Simulation summary

[DFT (PBEsol)] Ga4InBSb6 (space group P3m1, No. 156): conventional cell volume (12 atoms) = 331.8 Å³
[SevenNet-0 (machine-learned potential)] Bi2MgLa (space group I4/mmm, No. 139): volume of the unit cell (16 atoms) = 480.0 Å³
[r2SCAN meta-GGA] PbTa5Ge6 (space group Cmmm): unit cell volume = 455.8 Å³, number of formula units Z = 2
[r2SCAN+rVV10] BeCaF4 (space group I4_1/a, No. 88): cell volume (24 atoms) = 256.1 Å³
[r2SCAN+D3(BJ)] Sn4SSe6Te (space group P3m1, No. 156): unit-cell volume = 319.1 Å³, number of formula units Z = 1
[r2SCAN meta-GGA] InSbTe2 (space group I4_1/amd, No. 141): volume of the unit cell (Z = 4) = 502.6 Å³
[SevenNet-l3i5 (machine-learned potential)] CaSb2O4 (space group C2/m, No. 12) (remark: doubtful: it relaxed to a cell whose proportions differ from the given one's by over 8%): unit-cell volume = 242.9 Å³, number of formula units Z = 2, volume per atom = 17.35 Å³
[r2SCAN meta-GGA] VZnKO4 (space group Cc, No. 9): volume of the unit cell = 454.7 Å³, number of formula units Z = 4
[r2SCAN meta-GGA] Al3LiCs2F12 (space group R-3m, No. 166): volume of the conventional unit cell (hexagonal axes, 54 atoms) = 736.6 Å³
[DFT (PBEsol)] Tl3HgNa4 (space group P-4m2, No. 115): unit cell volume = 198.9 Å³, number of atoms in the cell = 8
[r2SCAN+rVV10] GeS (space group F-43m, No. 216): unit cell volume (8 atoms) = 218.3 Å³
[r2SCAN meta-GGA] Ta (space group Im-3m, No. 229): unit cell volume (2 atoms) = 36.38 Å³
[GFN1-xTB (tight binding)] Ga3PAs2 (space group Pmm2, No. 25): volume of the unit cell (Z = 2) = 281.9 Å³, volume per atom = 23.49 Å³
[PET-OMAD-S (machine-learned potential)] AgBGe4N4 (space group P-43m, No. 215): conventional cell volume = 299.6 Å³, number of atoms in the cell = 10, volume per atom = 29.96 Å³
[r2SCAN+D3(BJ)-ATM] MoNb5 (space group Cmmm, No. 65): cell volume V (12 atoms) = 208.7 Å³
[PET-OMat-S (machine-learned potential)] Ga4Au4PdNi3Pt4 (space group I4mm, No. 107): cell volume V (Z = 2) = 477.1 Å³